Calculated properties

With r2SCAN, we obtain for hexagonal AlAuTi (P6₃/mmc) an RMS Fermi velocity vF,rms of 3.02 10⁵ m/s.

With r2SCAN, we obtain for Sc5Zr5Si6 (Amm2) an RMS Fermi velocity vF,rms of 2.56 10⁵ m/s.

With r2SCAN, we obtain for Hf4Nb5H7 (I4mm) an RMS Fermi velocity vF,rms of 3.73 10⁵ m/s and a middle plasma frequency divided by the lowest of 2.9.

With r2SCAN, we obtain for NbPdGe (Pnma) an RMS Fermi velocity vF,rms of 2.78 10⁵ m/s and an ωp,max/ωp,min of 1.12.